DFT results

1. monoclinic SnPt₃S₈ (#12): r2SCAN+D3(BJ) avg. NN distance at the S site (3 neighbors) 2.431 Å